Simulation summary

ordered Mg0.5Zn0.5Te (space group P3m1), electrons by HSE06 + SOC → maximum power factor divided by relaxation time at 600 K with a Seebeck coefficient magnitude of at least 100 μV/K 4.4 ×10¹⁰ W/(m K² s), maximum power factor divided by relaxation time at 900 K with a Seebeck coefficient magnitude of at least 100 μV/K 10 ×10¹⁰ W/(m K² s)
Ba3Ca2Si2N6 (space group C2/c), electrons by HSE06 + SOC → maximum power factor divided by relaxation time at 300 K 3.0 ×10¹⁰ W/(m K² s), maximum power factor divided by relaxation time at 600 K 7.4 ×10¹⁰ W/(m K² s)
CaMgTe2 (space group R-3m), holes by r²SCAN + SOC → maximum power factor divided by relaxation time at 300 K 5.7 ×10¹⁰ W/(m K² s), maximum power factor divided by relaxation time at 600 K 16 ×10¹⁰ W/(m K² s), maximum power factor divided by relaxation time at 900 K 28 ×10¹⁰ W/(m K² s)
BaTaS3 (space group P6_3/mmc), electrons by r²SCAN + SOC (remark: The undoped crystal's own electrons and holes change the coefficient by 10 μV/K or more up to 10²¹ per cm³ at 300 K, up to 10²¹ at 600 K and up to 10²¹ at 900 K, and the second set's often at heavier doping and lower temperature too. Those values, of which some even have their sign reversed, hang on the overlap, and on giving electrons and holes the same relaxation time. r2SCAN can close a real gap) → maximum power factor divided by relaxation time at 300 K 0.0017 ×10¹⁰ W/(m K² s)
ordered Sn0.5Ge0.5S (space group Pmc2_1), holes by r²SCAN + SOC (remark: The undoped crystal's own electrons and holes change the coefficient by 10 μV/K or more up to 10¹⁸ per cm³ at 900 K, and the second set's often at heavier doping and lower temperature too. Those values hang on the gap, and on giving electrons and holes the same relaxation time. r2SCAN usually makes a gap too narrow. HSE06 gives these bands a gap of 1.28 eV) → maximum power factor divided by relaxation time at 300 K 9.2 ×10¹⁰ W/(m K² s), maximum power factor divided by relaxation time at 600 K 30 ×10¹⁰ W/(m K² s), maximum power factor divided by relaxation time at 900 K 50 ×10¹⁰ W/(m K² s)
Mg3MoN4 (space group C2/m), holes by r²SCAN + SOC → maximum power factor divided by relaxation time at 300 K 4.6 ×10¹⁰ W/(m K² s), maximum power factor divided by relaxation time at 600 K 12 ×10¹⁰ W/(m K² s), maximum power factor divided by relaxation time at 900 K 21 ×10¹⁰ W/(m K² s)
TeSe3O9 (space group Cc), electrons by HSE06 + SOC → maximum power factor divided by relaxation time at 300 K 5.4 ×10¹⁰ W/(m K² s), maximum power factor divided by relaxation time at 600 K 7.3 ×10¹⁰ W/(m K² s), maximum power factor divided by relaxation time at 900 K 6.8 ×10¹⁰ W/(m K² s)
iridium sesquiselenide (space group R-3c), electrons by r²SCAN + SOC (remark: The undoped crystal's own electrons and holes change the coefficient by 10 μV/K or more up to 10¹⁸ per cm³ at 600 K and up to 10²⁰ at 900 K, and the second set's often at heavier doping and lower temperature too. Those values, of which some even have their sign reversed, hang on the gap, and on giving electrons and holes the same relaxation time. r2SCAN usually makes a gap too narrow. HSE06 gives these bands a gap of 1.07 eV) → maximum power factor divided by relaxation time at 300 K with a Seebeck coefficient magnitude of at least 100 μV/K 16 ×10¹⁰ W/(m K² s)
Rb2GeSe3 (space group C2/m), electrons by HSE06 + SOC → maximum power factor divided by relaxation time at 300 K 4.5 ×10¹⁰ W/(m K² s), maximum power factor divided by relaxation time at 600 K 11 ×10¹⁰ W/(m K² s), maximum power factor divided by relaxation time at 900 K 16 ×10¹⁰ W/(m K² s)
inverse perovskite Sr3SnO, holes by HSE06 + SOC → maximum power factor divided by relaxation time at 600 K with a Seebeck coefficient magnitude of at least 100 μV/K 7.1 ×10¹⁰ W/(m K² s), maximum power factor divided by relaxation time at 900 K with a Seebeck coefficient magnitude of at least 100 μV/K 17 ×10¹⁰ W/(m K² s)
Sr2PdO3 (space group Immm), holes by HSE06 + SOC → maximum power factor divided by relaxation time at 300 K 29 ×10¹⁰ W/(m K² s), maximum power factor divided by relaxation time at 600 K 53 ×10¹⁰ W/(m K² s), maximum power factor divided by relaxation time at 900 K 67 ×10¹⁰ W/(m K² s)
perovskite yttrium orthoscandate, holes by r²SCAN + SOC → maximum power factor divided by relaxation time at 300 K with a Seebeck coefficient magnitude of at least 100 μV/K 7.6 ×10¹⁰ W/(m K² s)
MgZnSi2P4 (space group I-4), holes by r²SCAN + SOC → maximum power factor divided by relaxation time at 300 K 21 ×10¹⁰ W/(m K² s), maximum power factor divided by relaxation time at 600 K 58 ×10¹⁰ W/(m K² s), maximum power factor divided by relaxation time at 900 K 81 ×10¹⁰ W/(m K² s)
Sr2LaNbO6 (space group P2_1/c), electrons by HSE06 + SOC → maximum power factor divided by relaxation time at 300 K 16 ×10¹⁰ W/(m K² s), maximum power factor divided by relaxation time at 600 K 39 ×10¹⁰ W/(m K² s), maximum power factor divided by relaxation time at 900 K 55 ×10¹⁰ W/(m K² s)
Ba4YSbO8 (space group Cmmm), electrons by r²SCAN + SOC → maximum power factor divided by relaxation time at 300 K 3.2 ×10¹⁰ W/(m K² s), maximum power factor divided by relaxation time at 600 K 8.8 ×10¹⁰ W/(m K² s), maximum power factor divided by relaxation time at 900 K 16 ×10¹⁰ W/(m K² s)
GaTeCl (space group Pnnm), electrons by HSE06 + SOC → maximum power factor divided by relaxation time at 300 K 17 ×10¹⁰ W/(m K² s), maximum power factor divided by relaxation time at 600 K 42 ×10¹⁰ W/(m K² s), maximum power factor divided by relaxation time at 900 K 65 ×10¹⁰ W/(m K² s)